Simulation summary

compound  space group  functional  result
chalcopyrite magnesium germanium diarsenide  -  r2SCAN meta-GGA  electron mass (in the ab plane) 0.13 m_e; electron mass (along c) 0.11 m_e
Ba3Fe2O9Ti  P63mc  r2SCAN+U  electron mass (in the ab plane) 1.4 m_e
NaPaPtS3  Cmcm  r2SCAN meta-GGA  electron mass (along a) 4.1 m_e
RbLi2Be2H7  Pnma  r2SCAN meta-GGA  electron mass (along b) 0.56 m_e; electron mass (along c) 0.74 m_e; electron mass (along a) 0.91 m_e